First-principles data

- BiSb5Se6Te3 in Cm, ultrathin sheet, number of layers: 1: r2SCAN+D3(BJ) surface electron affinity 4.59 eV